Computed values

* Sc2Se3 (Fddd, #70): r²SCAN+SOC (remark: The undoped crystal's own electrons and holes change the coefficient by 10 μV/K or more up to 10¹⁸ per cm³ at 900 K, and the second set's often at heavier doping and lower temperature too. Those values hang on the gap, and on giving electrons and holes the same relaxation time. r2SCAN usually makes a gap too narrow. HSE06 gives these bands a gap of 1.30 eV) undoped thermopower S at 600 K with relaxation time inversely proportional to the DOS 289 uV/K, undoped thermopower S at 900 K with relaxation time inversely proportional to the DOS 183 uV/K
* wurtzite BP: r²SCAN mean net atomic charge of B from Bader analysis 0.63 e, mean net atomic charge of P from Bader analysis -0.63 e
* Ti2Fe3As2 (R3m, #160): r²SCAN+SOC spin-splitting energy ΔE (VB) 0.00 meV, conduction-band spin splitting Δc 9 meV
* CeNiSi (I41md): OFR2 (remark: doubtful: it includes the strain energy of another functional's geometry) ΔEf -0.72 eV/atom
* Bi2AlCrO6 (R3, #146): r²SCAN+U maximum spin moment within an atomic sphere 2.41 μ_B
* C13H18N2OS (Cc, #9): r²SCAN+rVV10 ΔEf -0.13 eV/atom
* BaPt5Si2 (Immm, #71): r²SCAN 450 nm reflectance 49 %, 550 nm reflectance 53 %, 633 nm reflectance 56 %, 650 nm reflectance 56 %
* Ba2Sn2S5 (C2/m, #12), 119Sn Mössbauer spectroscopy: r²SCAN+rVV10 Sn IS vs. CaSnO3 or SnO2 2.48 mm/s, Sn Mössbauer ΔEQ 1.61 mm/s, Vzz at the Sn nucleus -18.7 ×10²¹ V/m², tin electric field gradient (EFG) asymmetry parameter 0.48
* InSn4Bi (C2/m, #12): r²SCAN L* 93, a* 0.00, colour coordinate b* 1, CIELAB chroma C* 1
* Fe2O(PO4) (C2/c, #15): r²SCAN+U crystal density 4.11 g cm⁻³, decomposition energy (negative if stable) 2 meV atom⁻¹; vs experimental value: Fe2O(PO4) (α, Pnma): density = 4.039 g/cm³ (single crystal)
* BaCa2O3 (C2/m): r²SCAN calculated Eg 2.93 eV
* ZrHg3 (Pm-3m, #221): PBEsol+SOC Eliashberg coupling constant λ 0.53, proportion of the total e-ph coupling strength λ carried by the three lowest-lying branches 29 %, SC transition temperature (Tc) 0.83 K, superconducting critical temperature Tc (anisotropic calculation) 0.97 K, superconducting transition temperature from the McMillan formula 0.94 K, Allen–Dynes Tc 0.96 K; vs experimental value: superconducting temperature = 3.28 K
* Ba2In2Sn2P (C2/m, #12): r²SCAN D(EF) with spin-orbit interaction 0.22 per eV per atom
* PbB2Se4(100) surface (I422, #97), film 14.8 angstroms in thickness: r²SCAN surface ionization energy 5.76 eV
* InSiTe3, nanosheet, isotropic in-plane strain of -3%: r²SCAN ionization energy 5.27 eV
* Al5N2P3 (R3m, #160): HISS V/N 15.9 Å^3/atom
* Ca3Ga2Si3O12 garnet: r²SCAN Ga 4s PDOS per atom integrated over occupied states 0.5, normalized first moment of the occupied Ga 4s projected density of states about the VBM -6.27 eV, Ga 4p PDOS per atom integrated over occupied states 0.8, normalized first moment of the occupied Ga 4p projected density of states about the VBM -4.10 eV, Si 3p PDOS per atom integrated over occupied states 0.9, normalized first moment of the occupied Si 3p projected density of states about the VBM -3.77 eV
* CuGaGe2As4 (I-4, #82): r²SCAN calculated minimum direct energy gap 0.06 eV
* La2Ir2Ge (C2/c): r²SCAN Vzz at the La nucleus -13.6 ×10²¹ V/m², lanthanum electric field gradient (EFG) asymmetry parameter 0.95, La quadrupolar coupling constant CQ (absolute value) 67.9 MHz, La NQR frequency ν_NQR (highest line) 13.1 MHz, Vzz at the Ge nucleus 2.71 ×10²¹ V/m²
* Ba3CaBiTe2Br (Immm, #71): GW (G₀W₀@HSE06) calculated Eg 1.52 eV
* CoPtAl2 (P4/mmm, #123): r²SCAN L* 69, a* 2, colour coordinate b* -1, CIELAB chroma C* 2
* W2B (I4/mcm), (101) surface, 3.6 Å film: AM05 density of states within about 0.2 eV of the Fermi energy 0.709 states/eV per atom
* ZrCu4Ag (F-43m, #216): GGA-PBEsol bulk modulus K 158 GPa
* Y2P4O13 (C2221): r²SCAN vibrational contribution to the free energy at 50 K 95 meV atom⁻¹, vibrational contribution to the free energy at 100 K 94 meV atom⁻¹, vibrational contribution to the free energy at 200 K 85 meV atom⁻¹, vibrational contribution to the free energy at 298 K 71 meV atom⁻¹, vibrational contribution to the free energy at 600 K -3 meV atom⁻¹, vibrational contribution to the free energy at 1000 K -152 meV atom⁻¹